crystal	symmetry	case	theory	remark	result
TaMoReSe₆	Cm, monoclinic	-	HLE17	-	hole mass (harmonic mean over directions) 1.470 m_e
K3Ni2SbO6	C2/m	-	HSE06 hybrid DFT	-	sizes of the largest moments within atomic spheres (Ni) 1.72 μB
Ba₃GaN₃	P6₃/m, hexagonal	-	HSE06 hybrid DFT	-	calculated least direct gap 1.32 eV; density 5.43 g/cm³; energy above competing phases 7 meV/atom
BeTe(001)–Pd₂As interface	-	-	r2SCAN with HSE06 band edges	this method failed its lab check	electron barrier 2.11 eV; hole barrier 0.30 eV
GdAl (100) surface	Pbcm, orthorhombic	outermost layer Gd, subsurface Al	r2SCAN meta-GGA	-	tensile surface stress averaged over directions 0.9 N/m
La₄Ti₃O₁₂	P-1, triclinic	-	r2SCAN meta-GGA	-	bulk modulus 130 GPa
Ba5LaSi6	Pnma	-	r2SCAN meta-GGA	-	log moment slope with log volume 1.07; hydrostatic bulk modulus 34.6 GPa
ErRuO₄	P2₁/c, monoclinic	-	r2SCAN meta-GGA	-	volume 11.7 Å³/atom
pyroxene-type BiGaO₃ (012) surface	-	-	r2SCAN meta-GGA	-	surface energy 0.65 J/m2
GaAlSb₂	I-42d, tetragonal	-	r2SCAN + SOC	The undoped crystal's own electrons and holes change the coefficient by 10 μV/K or more up to 10¹⁸ per cm³ at 900 K, and the second set's often at heavier doping and lower temperature too. Those values hang on the gap, and on giving electrons and holes the same relaxation time. r2SCAN usually makes a gap too narrow. HSE06 gives these bands a gap of 1.23 eV	undoped conductivity over relaxation time (600 K) 0.0010 ×10¹⁸ per Ω m s; undoped conductivity over relaxation time (900 K) 0.040 ×10¹⁸ per Ω m s
Ta10VCr	C2/m	-	vdW-DF3-opt1	-	density of states within about 0.4 eV of the Fermi level 1.291 states/eV per atom
UFe₅Sn	Pnma, orthorhombic	-	r2SCAN meta-GGA	-	nearest neighbours (Fe–Fe) 2.47 Å; nearest neighbours (Fe–Sn) 2.72 Å; nearest neighbours (U–Fe) 2.88 Å
WS₂(0001)/TiS₂(0001) junction	-	-	r2SCAN+rVV10	-	work of separation 0.32 J/m²; shortest distance across 3.29 Å; interface dipole -0.41 eV
La5RuTe2	Pbam	-	r2SCAN+rVV10	-	mean Bader basin volume (La) 26.8 Å³; mean Bader basin volume (Ru) 33.0 Å³; mean Bader basin volume (Te) 39.1 Å³
MgTi₂W	P4/mmm, tetragonal	-	r2SCAN meta-GGA	-	quadrupole coupling size (Ti) 14.5 MHz; highest NQR line (Ti) 3.10 MHz; field gradient Vzz (W) 19.1 ×10²¹ V/m²; field gradient's asymmetry (W) 0.00
FeV₃S₆	R-3, rhombohedral	-	r2SCAN + SOC	-	orbital moments (spins along c, Fe) 0.051 μB
HfZrC₂	P4/mmm, tetragonal	at a temperature of 300 K	r2SCAN meta-GGA	-	frequency below which heat is carried (50%) 117 cm-1; frequency below which heat is carried (90%) 253 cm-1
AlSnSe	R-3m, rhombohedral	p-type transport	HSE06 + SOC	-	Seebeck coefficient at 600 K (doping 1e+21 per cm³) 17 μV/K
a-Ta₀.₆₄Zr₀.₂Ti₀.₁₆O₂.₃₂	-	-	r2SCAN+rVV10	a learned potential made the glass	density 6.839 g/cm³; Young's modulus 108.079 GPa; mean coordination of the cations 5.886; mean bond length 1.998 Å; formation energy -3.181 eV/atom
Sr₈PtSi₂O₁₄	C2, monoclinic	-	r2SCAN meta-GGA	-	nearest neighbours (Si–O) 1.63 Å; nearest neighbours (Pt–O) 2.02 Å; nearest neighbours (Sr–O) 2.41 Å
Mg2ZnMoN4	I-42m	-	r2SCAN meta-GGA	-	mean longitudinal polar phonon 77 meV
YPd₉In₂	P4/mmm, tetragonal	-	r2SCAN+rVV10	-	density of states within about 0.4 eV of the Fermi level 0.657 states/eV per atom
amorphous Sb17Ge13Te59Se11	-	-	r2SCAN+rVV10	a learned potential made the glass	mean Born charge (Ge) 2.43 e; mean Born charge (Sb) 3.53 e; mean Born charge (Se) -2.34 e; mean Born charge (Te) -1.17 e
Cs₆NiSi₂S₈	P-1, triclinic	-	HSE06 hybrid DFT	-	calculated band gap 3.09 eV